Simulation summary

Calculations on TiNbS4 (P2/m, monoclinic) with r2SCAN+rVV10 yield a resistivity times mean free path along worst axis of 138 ×10⁻¹⁶ Ω m².